First-principles data

CsTcH8 [P21] by r2SCAN meta-GGA => unit cell volume 280.0 Å³, number of formula units Z 2
Pb3Si3N8 [P-6] by MACE-MPA-0 (machine-learned potential) => unit cell volume 202.2 Å³, number of formula units Z 1, volume per atom 14.44 Å³
SrMgGa4 [P6/mmm] by r2SCAN meta-GGA => unit cell volume (Z = 1) 128.1 Å³, volume per atom 21.34 Å³
strontium aluminum niobium oxide (SrAl2NbO6) [R32, no. 155] by DFT (PBEsol) => unit cell volume (hexagonal axes) 304.7 Å³, number of atoms in the cell 30
cobalt zinc silicide (Co3ZnSi2) [P4/mmm, no. 123] by r2SCAN meta-GGA => unit cell volume 64.62 Å³, number of formula units Z 1, volume per atom 10.77 Å³
ruthenium cobalt silicide (RuCo4Si5) [P4/mmm, no. 123] by r2SCAN meta-GGA => unit cell volume 107.8 Å³, number of atoms in the cell 10
Ir-Mg-Ga compound Ir2MgGa [Fm-3m, no. 225] by MS0 => unit cell volume 221.3 Å³, number of formula units Z 4, volume per atom 13.83 Å³
molybdenum titanium selenide (Mo2TiSe6) [P-31m, no. 162] by r2SCAN+rVV10 => unit cell volume (9 atoms) 188.4 Å³, volume per atom 20.94 Å³
potassium thallium niobium selenide (KTl2NbSe4) [I-42m, no. 121] by PET-MAD-S 1.6 (machine-learned potential) => unit cell volume 508.1 Å³, number of atoms in the cell 16, volume per atom 31.76 Å³
Hg3Zn3Te4Se2 [Cm, no. 8] by DFT (PBEsol) => unit cell volume 701.1 Å³, number of atoms in the cell 24, volume per atom 29.21 Å³
ordered In0.5Ga0.5As0.75Sb0.125P0.125 [Pm, no. 6] by SevenNet-l3i5 (machine-learned potential) => unit cell volume 433.4 Å³, number of atoms in the cell 16, volume per atom 27.09 Å³
Ca2SrTi2O7 [I4/mmm] by r2SCAN meta-GGA => unit cell volume 293.4 Å³, number of formula units Z 2
W5Mo2N7 [P-6m2] by PET-OMat-S (machine-learned potential) => unit cell volume 144.4 Å³, number of formula units Z 1
Ti-Cu-Ga compound Ti2CuGa [P4/mmm, no. 123] by r2SCAN meta-GGA => unit cell volume (Z = 1) 59.72 Å³
Sc6TeSe4 [C2/m] by r2SCAN+rVV10 => unit cell volume 479.8 Å³, number of formula units Z 2
scandium yttrium tantalum oxide (ScYTa2O8) [P2, no. 3] by r2SCAN meta-GGA => unit cell volume (12 atoms) 146.0 Å³
cesium yttrium aluminum fluoride (Cs2YAlF6) [Fm-3m, no. 225] by r2SCAN meta-GGA => unit cell volume (40 atoms) 833.6 Å³, volume per atom 20.84 Å³
Mg-Pd-In compound Mg5PdIn2 [I4/mmm, no. 139] by r2SCAN meta-GGA => unit cell volume 321.8 Å³, number of formula units Z 2
AlIn2GaO4F4 [Cm, no. 8] by HSE06 hybrid DFT => unit cell volume 321.5 Å³, number of formula units Z 2
lead thorium telluride (PbThTe3) [Fddd, no. 70] by r2SCAN meta-GGA => unit cell volume 3273 Å³, number of formula units Z 16
Cd2HgSe3 [Cm] by PET-OMAD-S (machine-learned potential) => unit cell volume 340.4 Å³, number of formula units Z 2
CaZrV2O8 [I-4m2] by r2SCAN+D3(BJ)-ATM => unit cell volume 300.1 Å³, number of formula units Z 2, volume per atom 12.50 Å³
TiF4 [Pmmn] by r2SCAN+rVV10 => unit cell volume 437.7 Å³, number of atoms in the cell 30
In2GaP2As [C2, no. 5] by DFT (PBEsol) => unit cell volume (24 atoms) 584.2 Å³